Simulation summary

## K2BiCu3F12 (C2/m)
r2SCAN+U results
nearest neighbours (Cu–F): 1.89 Å
nearest neighbours (Bi–F): 2.35 Å
nearest neighbours (K–F): 2.63 Å

## NiPt3Cu12 (P4/mmm)
r2SCAN results
unscreened plasma energy of free electrons: 6.24 eV
plasmonic quality −ε1/ε2 at 633 nm: 0.58
sunlight absorbed by an opaque piece: 32 %
daylight through a 10 nm film: 26 %
width of hyperbolic range: 0.00 eV
mean interband ε2 from 800 to 2500 nm: 29

## beta-silicon nitride (No. 176), C_N-Ge_Si complex
r2SCAN results
remark: some electrons of C_N–Ge_Si(-3) may be the host's own
transition level above valence band (-1/-3): 4.65 eV

## Ta2MoAlN2 (P21/m), Zr substituting for Ta (site 1 of 2), 1 in 8
PBEsol results
density of states within about 0.4 eV of the Fermi level: 0.352 states/eV per atom

## Au3Cu3Ga (No. 176)
r2SCAN results
interband ε2 (3 eV): 8.1
interband ε2 (5 eV): 5.1

## Mo(110) [Im-3m]/CuGaSe2(110) [I-42d] junction, coincidence cell 2
r2SCAN+rVV10 results
remark: this method failed a lab check: work of separation
work of separation: 2.44 J/m²

## beta-zirconium oxyphosphate
r2SCAN results
band edge's slope at 300 K (conduction edge at a fixed lattice): -0.09 meV/K
band edge's zero point shift (conduction edge at a fixed lattice): -296 meV
band edge's shift at 300 K (conduction edge at a fixed lattice): -301 meV

## NdYCu2O4 (P-3m1)
r2SCAN results
electron mass (in the ab plane): 0.72 m_e
electron mass (along c): 0.87 m_e

## Li14O14Pd3Rb2 (No. 71)
r2SCAN results
energy above hull: 7 meV/atom
cohesive energy: 3.91 eV/atom
density: 4.09 g/cm³

## ZrTiPd2Cu2In2 (P-4m2)
r2SCAN results
formation energy: -0.5 eV per atom

## Fe2O5SiSr (No. 11)
r2SCAN+U results
density: 4.39 g/cm³
energy above competing phases: 62 meV/atom

## Co4Ni2Pt (No. 8)
r2SCAN results
volume: 12 Å³ per atom